First-principles data

* InGa$_{4}$AlP$_{6}$ in Pmm2, no. 25: WC (remark: doubtful: it includes the strain energy of another functional's geometry) ΔE$_{f}$ -0.4 eV/atom
* Na$_{3}$DyBi$_{2}$S$_{6}$ in C2/m, no. 12: r²SCAN ΔE$_{f}$ -1.3 eV/atom
* SnI2 in C2/m: r2SCAN+rVV10 ΔE$_{f}$ -0.5 eV/atom [measured: formation enthalpy = -143.5 kJ/mol (298 K)]
* β-KBiSe$_{2}$: DFT-LDA ΔE$_{f}$ -0.8 eV/atom
* CdAt2 in R-3m: r2SCAN+rVV10 ΔE$_{f}$ -0.5 eV/atom
* Sc5Rh2 in C2/c: r²SCAN ΔE$_{f}$ -0.6 eV/atom
* TiNbTaC$_{3}$ in Imm2, no. 44: SevenNet-l3i5 (machine-learned potential) ΔE$_{f}$ -0.7 eV/atom
* Na6CuF8 in I4/mmm: r2SCAN+U ΔE$_{f}$ -2.8 eV/atom
* CrIrNi in P2$_{1}$/m, no. 11: GGA-PBEsol ΔE$_{f}$ -0.2 eV/atom
* η-TiNi3 in P63/mmc: r²SCAN ΔE$_{f}$ -0.5 eV/atom [measured: formation enthalpy = -140 kJ/mol (D024)]
* RhPt$_{4}$Cu$_{2}$ in R$\bar{3}$m, no. 166: r²SCAN ΔE$_{f}$ -0.1 eV/atom
* Cr3Si-type Nb$_{3}$Rh: vdW-DF-cx ΔE$_{f}$ -0.3 eV/atom
* Na3VS2Se2 in Cmm2: PET-MAD-S 1.6 (machine-learned potential) ΔE$_{f}$ -1.1 eV/atom
* ZnAu$_{2}$Al in Cm, no. 8: HSE (remark: doubtful: it includes the strain energy of another functional's geometry) ΔE$_{f}$ -0.3 eV/atom
* VHf$_{2}$MoC$_{4}$ in Pmmm, no. 47: DFT-LDA (remark: doubtful: it includes the strain energy of another functional's geometry) ΔE$_{f}$ -0.5 eV/atom
* Y$_{2}$Co$_{5}$B$_{4}$ in Fmmm, no. 69: r²SCAN ΔE$_{f}$ -0.5 eV/atom
* Ni$_{2}$ZnSb in Fm$\bar{3}$m, no. 225: GGA-PBEsol ΔE$_{f}$ -0.1 eV/atom
* AgNi$_{4}$Sn in F$\bar{4}$3m, no. 216: MACE-MPA-0 (machine-learned potential) ΔE$_{f}$ 0.0 eV/atom
* CsInCl2 in R-3m: GGA-PBEsol ΔE$_{f}$ -1.4 eV/atom
* Cu$_{2}$ZnSiSe$_{3}$S in Cm, no. 8: r²SCAN ΔE$_{f}$ -0.5 eV/atom
* HgSeCl in P$\bar{1}$, no. 2: r2SCAN+rVV10 ΔE$_{f}$ -0.5 eV/atom
* scheelite-type HfGeO$_{4}$: PBE0 ΔE$_{f}$ -2.7 eV/atom
* K4ScNp3S8 in R-3m: r2SCAN+rVV10 ΔE$_{f}$ -2.0 eV/atom
* Rb$_{2}$RuO$_{2}$Cl$_{4}$ in I4/mmm, no. 139: vdW-DF-cx ΔE$_{f}$ -1.4 eV/atom
* As3SeS2Cl3 in P1, P1 order with 33% unlike pairs: rVV10 ΔE$_{f}$ -0.4 eV/atom
* WNi$_{3}$P$_{5}$ in R3m, no. 160: r2SCAN+rVV10 ΔE$_{f}$ -0.4 eV/atom
* BaZrP$_{2}$ in R$\bar{3}$m, no. 166: WC (remark: doubtful: it includes the strain energy of another functional's geometry) ΔE$_{f}$ -1.2 eV/atom
* MgZn$_{2}$Se$_{3}$ in P31m, no. 157: r²SCAN ΔE$_{f}$ -1.0 eV/atom
* C7H10FO7PS in P-1: r2SCAN+rVV10 ΔE$_{f}$ -0.8 eV/atom
* Ni$_{6}$Fe$_{3}$S$_{8}$ in R$\bar{3}$m, no. 166: r²SCAN ΔE$_{f}$ -0.5 eV/atom
* Cu3VO6 in C2/c: r²SCAN ΔE$_{f}$ -1.1 eV/atom
* Sr$_{2}$Ge$_{3}$ in Cmcm, no. 63: r²SCAN ΔE$_{f}$ -0.6 eV/atom